Simulation summary

Calculations on BeB12H12 (space group C2/c) with HSEsol yield a unit cell volume (100 atoms) of 1121 Å³.
With r²SCAN, we obtain for Mg3Zn3S4Se2 (space group P3m1) a unit cell volume of 266.0 Å³ and a number of formula units Z of 1.
Calculations on AlCsP2Se4S3 (space group C2, No. 5) with r²SCAN+rVV10 yield a unit cell volume of 591.4 Å³, a number of formula units Z of 2 and a volume per atom of 26.88 Å³.
With PBEsol, we obtain for Au2Y3 (space group Cmmm, No. 65) a unit cell volume (Z = 2) of 256.5 Å³.
With r²SCAN, we obtain for CsLi2O3H3 (space group P2_1/m, No. 11) a unit cell volume (Z = 2) of 204.1 Å³ and a volume per atom of 11.34 Å³.
With PET-OMat-S (machine-learned potential), we obtain for vacancy-ordered double perovskite SnRb2Cl6 a unit cell volume of 1141 Å³ and a number of formula units Z of 4.
Calculations on Ge3ZrO8 (space group Cmmm, No. 65) with r²SCAN yield a unit cell volume (24 atoms) of 237.7 Å³.
With SevenNet-0 (machine-learned potential), we obtain for InY5 (space group P4/mmm, No. 123) a unit cell volume (6 atoms) of 185.2 Å³.
Calculations on Al2GeO4F2 (space group Pnma, No. 62) with r²SCAN yield a unit cell volume of 364.7 Å³, a number of formula units Z of 4 and a volume per atom of 10.13 Å³.
With r²SCAN, we obtain for Al3Nb3C (space group Fd-3m, No. 227) a unit cell volume of 1641 Å³ and a number of formula units Z of 16.
With HISS, we obtain for Sn3Ge (space group C2/m, No. 12) a unit cell volume of 500.6 Å³ and a number of formula units Z of 4.
With HSE06, we obtain for CuCo2Ti3 (space group P4/mmm, No. 123) a unit cell volume (6 atoms) of 79.39 Å³.